r²SCAN+rVV10 predicts that C₁₀H₈Er₂N₄O₁₄S in C2/c, No. 15 has a nearest neighbours (O–H) of 0.97 Å, a nearest neighbours (N–H) of 1.02 Å, a nearest neighbours (C–H) of 1.08 Å, a nearest neighbours (C–O) of 1.24 Å, a nearest neighbours (C–N) of 1.32 Å and a nearest neighbours (O–S) of 1.48 Å.